Computed values

ordered CuTe0.5S1.5 (Cc) by r2SCAN (remark: signs depend on the cell's orientation) -> Pockels coefficient r33 6.37 pm/V, Pockels coefficient r11 -3.83 pm/V, Pockels coefficient r62 3.52 pm/V, Pockels coefficient r42 3.03 pm/V, Pockels coefficient r31 -2.54 pm/V, Pockels coefficient r21 2.19 pm/V